## tetragonal Ag₄SnTe₅ (No. 87)
r2SCAN+rVV10 results
net magnetic moment: 0.00 μB/formula unit

## monoclinic K₂GeTe₃ (No. 12)
r2SCAN meta-GGA results
total magnetic moment per formula unit: 0.00 μB

## rhombohedral Cs₄Ag₃Cl₃ (No. 166)
vdW-DF-cx results
net magnetic moment: 0.00 μB/formula unit

## orthorhombic MnZn₂N₃ (No. 36)
WC results
remark: not the ground state
net moment: 1.81 μB/formula unit

## orthorhombic Hg₂PtSe₂ (No. 55)
r2SCAN+rVV10 results
total magnetic moment per formula unit: 0.00 μB

## tetragonal Li₃Ga₄ (No. 115)
r2SCAN meta-GGA results
magnetic moment per formula unit: 0.00 μB

## tetradymite (Bi₂Te₂S)
rev-vdW-DF2 results
total magnetic moment per formula unit: 0.00 μB

## Tl3FeO6 (Ia-3)
r2SCAN meta-GGA results
total magnetic moment per formula unit: 0.00 μB

## orthorhombic Sr₂CoO₃ (No. 71)
DFT (PBEsol) results
remark: other calculations of this phase find no net moment
magnetic moment per formula unit: 1.40 μB

## monoclinic Ca₂NiIrO₆ (No. 14)
r2SCAN meta-GGA results
magnetic moment: 0.00 μB/formula unit

## hexagonal K₄Te₂(CO₃) (No. 187)
r2SCAN meta-GGA results
net magnetisation: 0.00 μB per formula unit

## cubic Cu₂₆Sb (No. 225)
r2SCAN meta-GGA results
net magnetic moment: 0.00 μB/formula unit